RhYSi(100) slab in Pnma, No. 62, terminated by a half layer of Y, with Rh beneath
functional: r2SCAN
outer atoms move out from slab middle (Y): -0.24 Å

Bi₅Sc₆Te(010) slab in C2/m, No. 12, Sc₂Bi₂-terminated, with Sc₂BiTe beneath
functional: r2SCAN+rVV10
outer atoms move out from slab middle (Bi): 0.25 Å
outer atoms move out from slab middle (Sc): -0.30 Å

Ga₂MgTeO₆(111̄) slab in C2/c, No. 15, GaO-terminated, with MgO beneath
functional: r2SCAN
outer atoms move out from slab middle (Ga): -0.90 Å
outer atoms move out from slab middle (O): -0.22 Å

monoclinic Nb₁₂O₂₉(001) slab, terminated by 2 O, with O, 2 O and 3 Nb beneath
functional: r2SCAN
outer atoms move out from slab middle (O): -0.10 Å

BaSeO4 in Pnma, (001) surface, ending in O over O and Ba
functional: r2SCAN
outer atoms move out from slab middle (O): -0.05 Å

Ni2ZrSb in P63/mmc, (0001) surface, ending in half a plane of Sb over Ni
functional: r2SCAN
outer atoms move out from slab middle (Sb): -0.01 Å

LaBaSi₂(010) slab in Cmcm, No. 63, Ba-terminated, with 2 Si beneath
functional: r2SCAN
outer atoms move out from slab middle (Ba): -0.20 Å

GaTi₂C MAX phase(101̄0) slab in P6₃/mmc, No. 194, Ti₂Ga-terminated, with 2 C beneath
functional: r2SCAN
outer atoms move out from slab middle (Ti): -0.19 Å
outer atoms move out from slab middle (Ga): -0.45 Å

high-temperature monoclinic bismuth phosphate(101) slab, O-terminated, with O and BiP beneath
functional: r2SCAN
outer atoms move out from slab middle (O): -0.32 Å

Ni₂LaAsN(100) slab in Cmcm, No. 63, Ni2LaAsN-terminated, with Ni2LaAsN beneath
functional: r2SCAN
outer atoms move out from slab middle (Ni): -0.22 Å
outer atoms move out from slab middle (As): 0.18 Å
outer atoms move out from slab middle (La): -0.13 Å
outer atoms move out from slab middle (N): -0.15 Å

Ag₂SiO₃ (silver metasilicate) in P2₁2₁2₁, No. 19, (001) slab, Ag-terminated, with O beneath
functional: r2SCAN
outer atoms move out from slab middle (Ag): 0.57 Å

K₃AuO (potassium auride oxide) in Pm3̄m, No. 221, (100) slab, terminated by a half layer of KAu, with K₂O beneath
functional: r2SCAN+rVV10
outer atoms move out from slab middle (K): -0.04 Å
outer atoms move out from slab middle (Au): -0.20 Å

AlSiCN(112̄0) slab in P3m1, No. 156, AlSiCN-terminated, with AlSiCN beneath
functional: r2SCAN
outer atoms move out from slab middle (Al): -0.12 Å
outer atoms move out from slab middle (Si): -0.27 Å
outer atoms move out from slab middle (C): 0.02 Å
outer atoms move out from slab middle (N): -0.06 Å

TmO₂H₂Cl(100) slab in P2₁/m, No. 11, O-terminated, with H beneath
functional: r2SCAN+rVV10
outer atoms move out from slab middle (O): -0.01 Å

SnSrTeO₆(112̄2) slab in P312, No. 149, O-terminated, with O beneath
functional: r2SCAN
outer atoms move out from slab middle (O): -0.17 Å

chalcopyrite ZnGeSb₂(001) slab, terminated by a half layer of Sb, with ZnGe beneath
functional: r2SCAN+rVV10
outer atoms move out from slab middle (Sb): 0.15 Å